PBE-D3(BJ) gives ATO-type SiO2 at 330 K and 4 bar an energy above the quartz form of 8.5 kJ/mol per T.